First-principles data

Within r²SCAN+rVV10, Na3Sc3UTe8 in R-3m is found to have a V_zz(Na) of -0.087 ×10²¹ V/m², an EFG asymmetry (Na) of 0.24, a magnitude of e²qQ/h at the Na site of 0.218 MHz, a Na NQR frequency ν_NQR (highest line) of 0.110 MHz, a V_zz(Sc) of -0.52 ×10²¹ V/m² and an EFG asymmetry (Sc) of 0.23.
La4Ni3Ru in Pmm2, #25 was studied in r²SCAN, where its V_zz(Ru) equals 2.64 ×10²¹ V/m², its EFG asymmetry (Ru) equals 0.41, its magnitude of e²qQ/h at the Ru site equals 29.3 MHz and its Ru NQR frequency ν_NQR (highest line) equals 8.53 MHz.
TiRuSn in Pnma was studied in r²SCAN, where its V_zz(Ti) equals -2.06 ×10²¹ V/m², its EFG asymmetry (Ti) equals 0.05, its magnitude of e²qQ/h at the Ti site equals 12.3 MHz, its Ti NQR frequency ν_NQR (highest line) equals 2.63 MHz, its V_zz(Ru) equals 6.00 ×10²¹ V/m² and its EFG asymmetry (Ru) equals 0.13.
Within r²SCAN, Zr3Fe2Si4 in C2/m, #12 is found to have a V_zz(Fe) of 4.14 ×10²¹ V/m² and an EFG asymmetry (Fe) of 0.28.
Within r²SCAN, Pd3Zn2In2 in C2/m is found to have a V_zz(Zn) of -4.24 ×10²¹ V/m², an EFG asymmetry (Zn) of 0.99, a magnitude of e²qQ/h at the Zn site of 12.5 MHz, a Zn NQR frequency ν_NQR (highest line) of 3.31 MHz, a V_zz(In) of 9.98 ×10²¹ V/m² and an EFG asymmetry (In) of 0.22.
Ba2GaGeAs in P2_1/m, #11 was studied in r²SCAN+rVV10, where its V_zz(Ga) equals 11.6 ×10²¹ V/m², its EFG asymmetry (Ga) equals 0.26, its magnitude of e²qQ/h at the Ga site equals 48.0 MHz, its Ga NQR frequency ν_NQR (highest line) equals 24.3 MHz and its EFG asymmetry (Ge) equals 0.99.
Na3Bi3USe8 in R-3m was studied in r²SCAN+rVV10, where its V_zz(Na) equals -0.104 ×10²¹ V/m², its EFG asymmetry (Na) equals 0.90, its magnitude of e²qQ/h at the Na site equals 0.262 MHz, its Na NQR frequency ν_NQR (highest line) equals 0.148 MHz, its V_zz(Bi) equals -6.11 ×10²¹ V/m² and its EFG asymmetry (Bi) equals 0.94.
BaNi5Sb3 in Cmcm, #63 was studied in r²SCAN, where its V_zz(Ba) equals -3.05 ×10²¹ V/m², its EFG asymmetry (Ba) equals 0.62, its magnitude of e²qQ/h at the Ba site equals 17.4 MHz and its Ba NQR frequency ν_NQR (highest line) equals 9.25 MHz.